First-principles data

formula	symmetry	functional	cell volume V (18 atoms) [Å³]
Cl₁₂Na₂PdZn₃	P3̄1m, trigonal	rev-vdW-DF2	407.0